Simulation summary

* NiTe (nickel(II) telluride) (Cmcm): r2SCAN meta-GGA unit cell volume (8 atoms) 155.9 Å³
* YAgNiGe2 (I-4m2): r2SCAN meta-GGA unit-cell volume 177.0 Å³, number of formula units Z 2, volume per atom 17.70 Å³
* Zn2HfZrN4 (P2/m): HISS+SOC cell volume 88.80 Å³, number of atoms in the cell 8
* intermetallic MoIrGa (I4mm): r2SCAN meta-GGA unit cell volume 87.06 Å³, number of formula units Z 2
* K₂AlF₅ (potassium pentafluoroaluminate) (P4/mmm): DFT (PBE) cell volume (8 atoms) 134.6 Å³
* intermetallic Pt₃Ag₂ (R3̄m): PET-OMat-S (machine-learned potential) volume of the unit cell (hexagonal axes, Z = 3) 243.3 Å³
* intermetallic Mg₃Cu₅ (C222): DFT (PBEsol) unit cell volume (Z = 2) 219.7 Å³, volume per atom 13.73 Å³
* MgTe (magnesium telluride) (Pmmn): DFT (PBEsol) conventional cell volume 429.9 Å³, number of atoms in the cell 12
* Sc2O3 (R-3): rigid-ion Morse (force field) cell volume V (hexagonal axes) 371.1 Å³, number of formula units Z 6, volume per atom 12.37 Å³
* titanium niobium nitride (Ti₅NbN₆) (C2/m): CHGNet 0.3.0 (machine-learned potential) unit cell volume (24 atoms) 236.1 Å³, volume per atom 9.836 Å³
* Ti₂N (dititanium nitride) (P3̄1m): r2SCAN meta-GGA cell volume 109.5 Å³, number of formula units Z 3
* V4Mo3Ru (P4/mmm): r2SCAN meta-GGA conventional cell volume (8 atoms) 113.0 Å³
* Bi8Ge5O20(CO4) (I-4): r²SCANh unit-cell volume (Z = 2) 1126 Å³, volume per atom 14.81 Å³
* strontium calcium copper antimonide (SrCaCuSb) (I4̄m2): optB88-vdW cell volume 222.7 Å³, number of atoms in the cell 8
* cubic boron nitride: r2SCAN meta-GGA unit cell volume 47.00 Å³, number of atoms in the cell 8
* lithium iron nitride (Li₄Fe₄N₅) (I4̄m2): r2SCAN meta-GGA cell volume (26 atoms) 251.2 Å³